Computed values

At the HSE06 level, C26H18N8O6 (P-1, no. 2) shows a calculated band gap of 1.74 eV. At the HSE06 level, Tl3YBi2S6 (C2/m) shows a calculated band gap of 1.52 eV. According to r²SCAN, ordered Ga0.5Al0.5N (R3m, no. 160) has a calculated band gap of 3.20 eV. At the HSE06 level, Li2RbBr3 (Immm, no. 71) shows a calculated band gap of 5.51 eV. According to HSE06, FeKCl2F (P4/mmm, no. 123) has a calculated band gap of 4.11 eV. At the HSE06 level, Cu2Ni3Si2 (R-3m, no. 166) shows a calculated band gap of 0.00 eV. According to LC-ωPBE, MgZrN2 (R-3m) (-2% biaxial strain in the (0001) plane) has a calculated band gap of 6.72 eV. At the r²SCAN level, Pd2NbTi3 (P4/mmm, no. 123) shows a calculated band gap of 0.00 eV.